Computed values

formula, space group, system, experimental value, method, result
C49 ZrSi2, -, -, density 4880 kg/m³ (orthorhombic), r2SCAN, ρ 4.87 g/cm3; energy of cohesion 5.67 eV atom⁻¹; DOS(EF) 0.21 per eV per atom
H6Si5O2F4, "P1, triclinic", -, -, r²SCAN+rVV10, ρ 1.63 g/cm3; decomposition energy ΔEd (compound minus competing phases) 36 meV atom⁻¹; energy of cohesion 4.29 eV atom⁻¹
Hf2Os3Sb2, R3m, -, -, PBE, ρ 14.79 g/cm3; decomposition energy ΔEd (compound minus competing phases) 121 meV atom⁻¹; energy of cohesion 6.46 eV atom⁻¹; DOS(EF) 0.01 per eV per atom
Fe2BiGdO6, "Pmn21, orthorhombic", -, -, r2SCAN, ρ 8.13 g/cm3; energy of cohesion 5.37 eV atom⁻¹
Cu2LiIO6, "C2/m, monoclinic", -, -, r2SCAN, ρ 4.59 g/cm3; energy of cohesion 3.49 eV atom⁻¹
hexagonal Mg3BN3, -, -, "density 2.39 g/cm³ (hexagonal, Mg3BN3(I), low-pressure phase)", r2SCAN, ρ 2.41 g/cm3; decomposition energy ΔEd (compound minus competing phases) 16 meV atom⁻¹; energy of cohesion 4.71 eV atom⁻¹
Cs5GdTeSe3, Pmn21, -, -, PBE, ρ 3.66 g/cm3; decomposition energy ΔEd (compound minus competing phases) 56 meV atom⁻¹; energy of cohesion 3.03 eV atom⁻¹
VTiLiF6, "C2/c, monoclinic", -, -, r2SCAN, ρ 3.62 g/cm3; decomposition energy ΔEd (compound minus competing phases) 1 meV atom⁻¹; energy of cohesion 5.14 eV atom⁻¹
Tl4Ge3Te8, "C2, monoclinic", -, -, r²SCAN+rVV10, ρ 6.98 g/cm3; decomposition energy ΔEd (compound minus competing phases) 11 meV atom⁻¹; energy of cohesion 2.97 eV atom⁻¹
K3Nb3O12B2, "P31m, trigonal", -, -, PBE, ρ 3.70 g/cm3; decomposition energy ΔEd (compound minus competing phases) -14 meV atom⁻¹; energy of cohesion 6.21 eV atom⁻¹
NbSi2N4, "P-3m1, trigonal", -, -, r²SCAN+rVV10, ρ 4.61 g/cm3; energy of cohesion 6.26 eV atom⁻¹; DOS(EF) 0.149 per eV per atom
SnIrTh, "P-62m, hexagonal", -, -, r2SCAN, ρ 13.24 g/cm3; energy of cohesion 6.41 eV atom⁻¹; DOS(EF) 0.22 per eV per atom
CoNiBi4O8, "P-1, triclinic", -, -, r²SCAN+U, ρ 8.79 g/cm3
Pb3La2Cl12, P-3, no spin, -, r²SCAN+rVV10, ρ 4.95 g/cm3; energy of cohesion 4.08 eV atom⁻¹
SnBrF, "Cmce, orthorhombic", -, -, r²SCAN+rVV10, ρ 5.22 g/cm3; decomposition energy ΔEd (compound minus competing phases) 9 meV atom⁻¹; energy of cohesion 3.59 eV atom⁻¹
ScSn2NbO6, P-31c, -, -, r²SCAN+rVV10, ρ 4.76 g/cm3; decomposition energy ΔEd (compound minus competing phases) 98 meV atom⁻¹; energy of cohesion 6.04 eV atom⁻¹